{"compound": "CuFeS₄", "space_group": "P2/m", "method": "DFT (r2SCAN)", "ħω_p (intraband, unscreened) [eV]": 2.42, "lowest bare plasma energy over all polarisations [eV]": 2.16, "solar energy absorption of an opaque layer [%]": 62, "visible light transmittance of a 10 nm film [%]": 43, "hyperbolic window width [eV]": 0.00, "average interband ε₂ between 800 and 2500 nm": 13}
{"compound": "SmScGe", "space_group": "I4/mmm", "method": "DFT (r2SCAN)", "ħω_p (intraband, unscreened) [eV]": 2.19, "lowest bare plasma energy over all polarisations [eV]": 1.45, "lowest plasmon energy [eV]": 14.34, "solar energy absorption of an opaque layer [%]": 54, "visible light transmittance of a 10 nm film [%]": 28, "hyperbolic window width [eV]": 0.00}